Sr3CaF8 (I4/mmm) was studied in r2SCAN, where its bulk over shear modulus equals 2.11, its longitudinal sound speed equals 5.58 km/s, its transverse sound speed equals 3.01 km/s, its mean sound speed equals 3.35 km/s, its Debye temperature equals 401 K and its minimum lattice thermal conductivity equals 1.0 W/(m K).
Within r2SCAN, the (130) surface plane of Zr4GaN2 (Cmcm) (outermost layer Ga, subsurface Zr) is found to have a tensile surface stress averaged over directions of 2.6 N/m.
BaPd2AuP (P4/nmm) was studied in r2SCAN, where its interband ε2 (3 eV) equals 9.9 and its interband ε2 (5 eV) equals 4.7.
In substituting for Si in HfNi2Si2 (I4/mmm) (site fraction 1/10) was studied in PBEsol, where its density of states within about 0.4 eV of the Fermi level equals 0.579 states/eV per atom.
BaNb2O6 (P4/mmm) was studied in TM (remark: doubtful), where its hole mass (harmonic mean over directions) equals 1.401 m_e.
ScTe2 (Immm) was studied in PBEsol+SOC, where its superconducting gap equals 0.039 meV, its London penetration depth equals 64 nm, its coherence length equals 2300 nm, its Sommerfeld coefficient with phonon enhancement equals 3.5 mJ/(K² mol of formula units), its states of both spins at Fermi level equals 0.35 per eV per atom and its plasma energy equals 3.7 eV.
Within r2SCAN, Sr2Pt3CuGe4 (P-4m2) is found to have a field gradient Vzz (Sr) of 1.65 ×10²¹ V/m², a field gradient's asymmetry (Sr) of 0.75, a quadrupole coupling size (Sr) of 12.2 MHz, a highest NQR line (Sr) of 1.93 MHz, a field gradient Vzz (Cu) of 1.22 ×10²¹ V/m² and a field gradient's asymmetry (Cu) of 0.00.
A small electron polaron in C4H6N7NaO2 (P21/c) was studied in r2SCAN+rVV10, where its trapping energy equals 0.52 eV, its level below conduction band equals 1.22 eV, its distortion energy equals 0.70 eV and its hopping barrier equals 0.26 eV.
Within r2SCAN with HSE06 band edges, Co on V's site in V2O3(SeO4)2 (C2/c) is found to have a zero phonon line (electron capture at charge +1) of 1.88 eV, a relaxation energy (electron capture at charge +1) of 1.54 eV, a mean phonon energy (electron capture at charge +1) of 47 meV and a classical barrier to nonradiative capture (electron capture at charge +1) of 0.02 eV.
Within r2SCAN+rVV10, amorphous Ge25Se46S29 (remark: a learned potential made the glass) is found to have a density of 3.543 g/cm³, a Young's modulus of 13.470 GPa, a mean coordination of 2.500, a mean bond length of 2.309 Å and a formation energy of -0.159 eV/atom.
Within SevenNet-0+D3(BJ) (machine-learned potential), SrGeF (R-3m) is found to have a lowest optical phonon at the zone centre (negative if imaginary) of 67.54 cm⁻¹.
YNiCdSi2 (I-4m2) was studied in MACE-MPA-0 (machine-learned potential), where its lowest optical phonon at the zone centre (negative if imaginary) equals 81.56 cm⁻¹.
Electron transport in Ba3P4 (Fdd2) was studied in HSE06+SOC, where its highest power factor over relaxation time (300 K) equals 8.1 ×10¹⁰ W/(m K² s), its highest power factor over relaxation time (600 K) equals 23 ×10¹⁰ W/(m K² s) and its highest power factor over relaxation time (900 K) equals 37 ×10¹⁰ W/(m K² s).
Within MACE-MPA-0 (machine-learned potential), FeRhAu (P4/nmm) is found to have a volume of 15.0 Å³ per atom.
Ti3Ta2Al2 (R-3m) was studied in r2SCAN, where its mean Bader basin volume (Ti) equals 12.2 Å³, its mean Bader basin volume (Ta) equals 22.0 Å³ and its mean Bader basin volume (Al) equals 19.2 Å³.
YIr2B2 (Fddd) was studied in r2SCAN, where its resistivity times mean free path along worst axis equals 22.4 ×10⁻¹⁶ Ω m².
The (001) surface plane of IrNi (I41/amd) (d_slab = 11.2 Å) was studied in WC (remark: doubtful: it includes the strain energy of another functional's geometry), where its surface energy equals 3.23 J/m².
Pd4Pt3Cu2 (C2/m) was studied in r2SCAN, where its plasma frequency equals 4.31 eV, its rms Fermi velocity equals 3.10 ×10⁵ m/s, its resistivity times mean free path equals 10.3 ×10⁻¹⁶ Ω m², its lowest plasma frequency equals 3.55 eV, its highest plasma frequency equals 4.67 eV and its resistivity times mean free path along best axis equals 8.82 ×10⁻¹⁶ Ω m².
Within r2SCAN, SrCa2F6 (I4/mmm) (temp. 300 K) is found to have a median free path (heat carriers) of 12 nm, a median speed (heat carriers) of 3.1 km/s and a median lifetime (heat carriers) of 4.2 ps.
CoAg2AuIn2 (P3m1) was studied in r2SCAN, where its density of states within about 0.2 eV of the Fermi level equals 0.281 states/eV per atom, its spin polarisation near the Fermi level equals -14.53 % and its largest spin moment on one atom equals 1.890 μB.
Within r2SCAN+rVV10, amorphous Al66Ta21Hf13 oxide (remark: a learned potential made the glass; this method failed its lab check; its conductivities tend to be low) is found to have a Allen-Feldman thermal conductivity at 300 K of 0.973 W/(m K) and a thermal diffusivity at 300 K of 0.392 mm²/s.
Within HSE06, a slab cut parallel to the (100) plane of YRh2Ga2 (slab thickness of about 8 Å, surface indexed in the ordered cell) is found to have a density of states within about 0.2 eV of the Fermi level of 0.362 states/eV per atom.
Within r2SCAN, a-TaCuTi (atomic ratio Ta:Cu:Ti = 79:15:6) (remark: a learned potential made the glass; some cells are partly ordered) is found to have a density of 14.8 g/cm³.
Within r2SCAN+rVV10, Ag2CdBr4 (Cmmm) is found to have a bulk modulus of 34 GPa.